Calculated properties

| Crystal | Space group | Method | Remark | Result |
|---|---|---|---|---|
| SrSnSeS | Pmm2, orthorhombic | r2SCAN + SOC | The undoped crystal's own electrons and holes change the coefficient by 10 μV/K or more up to 10¹⁸ per cm³ at 600 K and up to 10¹⁹ at 900 K, and the second set's often at heavier doping and lower temperature too. Those values hang on the gap, and on giving electrons and holes the same relaxation time. r2SCAN usually makes a gap too narrow. HSE06 gives these bands a gap of 0.47 eV | intrinsic c-axis thermopower at 300 K -141 μV K⁻¹; intrinsic c-axis thermopower at 600 K -109 μV K⁻¹; intrinsic c-axis thermopower at 900 K -107 μV K⁻¹ |
| SrCdGe | Pnma, orthorhombic | HSE06 + SOC | - | undoped thermopower at 300 K with ∇T along a 13 μV K⁻¹; undoped thermopower at 600 K with ∇T along a 16 μV K⁻¹; undoped thermopower at 900 K with ∇T along a 24 μV K⁻¹; Sb (undoped, 300 K) -45 μV K⁻¹; Sb (undoped, 600 K) -61 μV K⁻¹; Sb (undoped, 900 K) -62 μV K⁻¹ |
| In2AsP | P-4m2 | HSE06 + SOC | - | Seebeck coefficient at zero doping and T = 600 K -515 μV K⁻¹; Seebeck coefficient at zero doping and T = 900 K -326 μV K⁻¹ |
| RuGa₂ | Fddd, orthorhombic | r2SCAN + SOC | The undoped crystal's own electrons and holes change the coefficient by 10 μV/K or more up to 10¹⁹ per cm³ at 600 K and up to 10¹⁹ at 900 K, and the second set's often at heavier doping and lower temperature too. Those values hang on the gap, and on giving electrons and holes the same relaxation time. HSE06 gives these bands a gap of 0.59 eV | intrinsic c-axis thermopower at 300 K 251 μV K⁻¹; intrinsic c-axis thermopower at 600 K 126 μV K⁻¹; intrinsic c-axis thermopower at 900 K 105 μV K⁻¹ |
| Sb₂O₅ | C2/c, monoclinic | r2SCAN + SOC | The undoped crystal's own electrons and holes change the coefficient by 10 μV/K or more up to 10¹⁸ per cm³ at 900 K, and the second set's often at heavier doping and lower temperature too. Those values hang on the gap, and on giving electrons and holes the same relaxation time. r2SCAN usually makes a gap too narrow. HSE06 gives these bands a gap of 2.34 eV | intrinsic thermopower along the most conductive direction at 900 K -700 μV K⁻¹; S (undoped, second-best conducting axis, 900 K) -689 μV K⁻¹; thermopower S at 900 K (undoped, direction of third-highest electrical conductivity) -653 μV K⁻¹ |
| monoclinic InSe | - | r2SCAN + SOC | - | Seebeck coefficient at zero doping and T = 600 K -190 μV K⁻¹; Seebeck coefficient at zero doping and T = 900 K -186 μV K⁻¹ |
| Hg₂CdTe₂S | Cmc2₁, orthorhombic | HSE06 + SOC | - | Seebeck coefficient at zero doping and T = 300 K -684 μV K⁻¹; Seebeck coefficient at zero doping and T = 600 K -343 μV K⁻¹; Seebeck coefficient at zero doping and T = 900 K -233 μV K⁻¹ |
| SnS | Cmc21 | r2SCAN + SOC | - | Seebeck coefficient at zero doping and T = 600 K -146 μV K⁻¹; Seebeck coefficient at zero doping and T = 900 K -179 μV K⁻¹ |
| ZrBeSi | P6₃/mmc, hexagonal | r2SCAN + SOC | The undoped crystal's own electrons and holes change the coefficient by 10 μV/K or more up to 10²¹ per cm³ at 300 K, up to 10²¹ at 600 K and up to 10²¹ at 900 K, and the second set's often at heavier doping and lower temperature too. Those values, of which some even have their sign reversed, hang on the overlap, and on giving electrons and holes the same relaxation time. HSE06 gives these bands no gap | Seebeck coefficient at zero doping and T = 300 K -15 μV K⁻¹; Seebeck coefficient at zero doping and T = 600 K -15 μV K⁻¹; Seebeck coefficient at zero doping and T = 900 K -15 μV K⁻¹ |
| Ba₃Mg₂Sb₄ | C2/m, monoclinic | HSE06 + SOC | - | thermopower S at 300 K (undoped, direction of third-highest electrical conductivity) 74 μV K⁻¹; thermopower S at 600 K (undoped, direction of third-highest electrical conductivity) 111 μV K⁻¹; thermopower S at 900 K (undoped, direction of third-highest electrical conductivity) 156 μV K⁻¹ |
| Sr₂MgBiP | Cmc2₁, orthorhombic | HSE06 + SOC | - | undoped thermopower at 600 K with ∇T along a -99 μV K⁻¹; undoped thermopower at 900 K with ∇T along a -130 μV K⁻¹; Sb (undoped, 600 K) 210 μV K⁻¹; Sb (undoped, 900 K) 144 μV K⁻¹; intrinsic c-axis thermopower at 600 K 55 μV K⁻¹ |
| Ba₃Te₂S | P-3m1, trigonal | r2SCAN + SOC | - | undoped thermopower at 900 K with ∇T along a -417 μV K⁻¹; intrinsic c-axis thermopower at 900 K -798 μV K⁻¹ |
| V₂Mo₂O₁₁ | R-3m, rhombohedral | r2SCAN + SOC | The undoped crystal's own electrons and holes change the coefficient by 10 μV/K or more up to 10¹⁸ per cm³ at 600 K and up to 10¹⁹ at 900 K, and the second set's often at heavier doping and lower temperature too. Those values, of which some even have their sign reversed, hang on the gap, and on giving electrons and holes the same relaxation time. r2SCAN usually makes a gap too narrow. HSE06 gives these bands a gap of 1.74 eV | undoped thermopower at 600 K with ∇T along a -467 μV K⁻¹; undoped thermopower at 900 K with ∇T along a -371 μV K⁻¹; intrinsic c-axis thermopower at 600 K -626 μV K⁻¹; intrinsic c-axis thermopower at 900 K -332 μV K⁻¹ |
| NaCl-type YP | - | HSE06 + SOC | - | Seebeck coefficient at zero doping and T = 300 K -9 μV K⁻¹; Seebeck coefficient at zero doping and T = 600 K -16 μV K⁻¹; Seebeck coefficient at zero doping and T = 900 K -21 μV K⁻¹ |
| As₂Se₂S | R3m, rhombohedral | HSE06 + SOC | - | undoped thermopower at 600 K with ∇T along a -379 μV K⁻¹; undoped thermopower at 900 K with ∇T along a -251 μV K⁻¹; intrinsic c-axis thermopower at 600 K 538 μV K⁻¹; intrinsic c-axis thermopower at 900 K 269 μV K⁻¹ |
| MgSnP₂ | I-42d, tetragonal | r2SCAN + SOC | - | undoped thermopower at 900 K with ∇T along a -366 μV K⁻¹; intrinsic c-axis thermopower at 900 K -274 μV K⁻¹ |
| BiZrO₄ | P-1, triclinic | r2SCAN + SOC | The undoped crystal's own electrons and holes change the coefficient by 10 μV/K or more up to 10¹⁸ per cm³ at 900 K, and the second set's often at heavier doping and lower temperature too. Those values hang on the gap, and on giving electrons and holes the same relaxation time. r2SCAN usually makes a gap too narrow. HSE06 gives these bands a gap of 2.26 eV | Seebeck coefficient at zero doping and T = 900 K -692 μV K⁻¹ |
| Ag₂TeSe₂S | Cc, monoclinic | r2SCAN + SOC | The undoped crystal's own electrons and holes change the coefficient by 10 μV/K or more up to 10¹⁸ per cm³ at 600 K and up to 10¹⁹ at 900 K, and the second set's often at heavier doping and lower temperature too. Those values hang on the gap, and on giving electrons and holes the same relaxation time. r2SCAN usually makes a gap too narrow. HSE06 gives these bands a gap of 1.24 eV | Seebeck coefficient at zero doping and T = 600 K -38 μV K⁻¹; Seebeck coefficient at zero doping and T = 900 K 0 μV K⁻¹ |
| chalcopyrite AgGaS2 | I-42d | r2SCAN + SOC | - | undoped thermopower at 900 K with ∇T along a -674 μV K⁻¹; intrinsic c-axis thermopower at 900 K -717 μV K⁻¹ |
| YbMg₂Sb₂ | P-3m1, trigonal | HSE06 + SOC | - | Seebeck coefficient at zero doping and T = 600 K -275 μV K⁻¹; Seebeck coefficient at zero doping and T = 900 K -402 μV K⁻¹ |
| BaYCuS₃ | Cmcm, orthorhombic | r2SCAN + SOC | - | Seebeck coefficient at zero doping and T = 900 K -446 μV K⁻¹ |
| In2Te3 | Imm2 | r2SCAN + SOC | The undoped crystal's own electrons and holes change the coefficient by 10 μV/K or more up to 10¹⁸ per cm³ at 600 K and up to 10¹⁹ at 900 K, and the second set's often at heavier doping and lower temperature too. Those values, of which some even have their sign reversed, hang on the gap, and on giving electrons and holes the same relaxation time. r2SCAN usually makes a gap too narrow. HSE06 gives these bands a gap of 0.86 eV | undoped thermopower at 300 K with ∇T along a -235 μV K⁻¹; undoped thermopower at 600 K with ∇T along a -106 μV K⁻¹; undoped thermopower at 900 K with ∇T along a -68 μV K⁻¹; Sb (undoped, 300 K) -981 μV K⁻¹; Sb (undoped, 600 K) -570 μV K⁻¹; Sb (undoped, 900 K) -504 μV K⁻¹ |
| Mg₂SnGeP₄ | I-4, tetragonal | r2SCAN + SOC | - | undoped thermopower at 900 K with ∇T along a -109 μV K⁻¹; intrinsic c-axis thermopower at 900 K -85 μV K⁻¹ |
| BaSrTe4 | P4/nbm | r2SCAN + SOC | The undoped crystal's own electrons and holes change the coefficient by 10 μV/K or more up to 10¹⁸ per cm³ at 600 K and up to 10¹⁹ at 900 K, and the second set's often at heavier doping and lower temperature too. Those values hang on the gap, and on giving electrons and holes the same relaxation time. r2SCAN usually makes a gap too narrow. HSE06 gives these bands a gap of 0.94 eV | undoped thermopower at 600 K with ∇T along a -28 μV K⁻¹; undoped thermopower at 900 K with ∇T along a -29 μV K⁻¹; intrinsic c-axis thermopower at 300 K 64 μV K⁻¹ |
| BaAg₂SnSe₄ | I222, orthorhombic | r2SCAN + SOC | The undoped crystal's own electrons and holes change the coefficient by 10 μV/K or more up to 10¹⁸ per cm³ at 600 K and up to 10¹⁹ at 900 K, and the second set's often at heavier doping and lower temperature too. Those values hang on the gap, and on giving electrons and holes the same relaxation time. r2SCAN usually makes a gap too narrow. HSE06 gives these bands a gap of 0.88 eV | Seebeck coefficient at zero doping and T = 300 K -111 μV K⁻¹; Seebeck coefficient at zero doping and T = 600 K -47 μV K⁻¹; Seebeck coefficient at zero doping and T = 900 K 8 μV K⁻¹ |
| In₃GaO₆ | Cmc2₁, orthorhombic | r2SCAN + SOC | The undoped crystal's own electrons and holes change the coefficient by 10 μV/K or more up to 10¹⁸ per cm³ at 900 K, and the second set's often at heavier doping and lower temperature too. Those values hang on the gap, and on giving electrons and holes the same relaxation time. r2SCAN usually makes a gap too narrow. HSE06 gives these bands a gap of 2.24 eV | Seebeck coefficient at zero doping and T = 900 K -602 μV K⁻¹ |
| InAl₃Sb₄ | P-43m, cubic | HSE06 + SOC | - | Seebeck coefficient at zero doping and T = 600 K -79 μV K⁻¹; Seebeck coefficient at zero doping and T = 900 K -61 μV K⁻¹ |
| CuIn3P2Te2 | P-4m2 | r2SCAN + SOC | The undoped crystal's own electrons and holes change the coefficient by 10 μV/K or more up to 10¹⁹ per cm³ at 600 K and up to 10¹⁹ at 900 K, and the second set's often at heavier doping and lower temperature too. Those values, of which some even have their sign reversed, hang on the gap, and on giving electrons and holes the same relaxation time. r2SCAN usually makes a gap too narrow. HSE06 gives these bands a gap of 0.66 eV | Seebeck coefficient at zero doping and T = 300 K -282 μV K⁻¹; Seebeck coefficient at zero doping and T = 600 K -163 μV K⁻¹; Seebeck coefficient at zero doping and T = 900 K -131 μV K⁻¹ |
| PbSb₂Te₄ | R-3m, rhombohedral | r2SCAN + SOC | The undoped crystal's own electrons and holes change the coefficient by 10 μV/K or more up to 10¹⁸ per cm³ at 300 K, up to 10¹⁹ at 600 K and up to 10²⁰ at 900 K, and the second set's often at heavier doping and lower temperature too. Those values hang on the gap, and on giving electrons and holes the same relaxation time. r2SCAN usually makes a gap too narrow. HSE06 gives these bands a gap of 0.12 eV | Seebeck coefficient at zero doping and T = 300 K -24 μV K⁻¹; Seebeck coefficient at zero doping and T = 600 K 8 μV K⁻¹; Seebeck coefficient at zero doping and T = 900 K 11 μV K⁻¹ |
| CaZnAsF | P4/nmm, tetragonal | HSE06 + SOC | - | Seebeck coefficient at zero doping and T = 900 K -233 μV K⁻¹ |
| BaP₂ | P2₁/c, monoclinic | HSE06 + SOC | - | intrinsic thermopower along the most conductive direction at 600 K -471 μV K⁻¹; intrinsic thermopower along the most conductive direction at 900 K -283 μV K⁻¹; S (undoped, second-best conducting axis, 600 K) -446 μV K⁻¹; S (undoped, second-best conducting axis, 900 K) -346 μV K⁻¹; thermopower S at 600 K (undoped, direction of third-highest electrical conductivity) -133 μV K⁻¹; thermopower S at 900 K (undoped, direction of third-highest electrical conductivity) -137 μV K⁻¹ |
| Sr₂CrN₃ | P-1, triclinic | r2SCAN + SOC | The undoped crystal's own electrons and holes change the coefficient by 10 μV/K or more up to 10¹⁸ per cm³ at 600 K and up to 10¹⁹ at 900 K, and the second set's often at heavier doping and lower temperature too. Those values, of which some even have their sign reversed, hang on the gap, and on giving electrons and holes the same relaxation time. r2SCAN usually makes a gap too narrow. HSE06 gives these bands a gap of 1.94 eV | intrinsic thermopower along the most conductive direction at 600 K -645 μV K⁻¹; intrinsic thermopower along the most conductive direction at 900 K -491 μV K⁻¹; S (undoped, second-best conducting axis, 600 K) -324 μV K⁻¹; S (undoped, second-best conducting axis, 900 K) -242 μV K⁻¹; thermopower S at 600 K (undoped, direction of third-highest electrical conductivity) -206 μV K⁻¹; thermopower S at 900 K (undoped, direction of third-highest electrical conductivity) -258 μV K⁻¹ |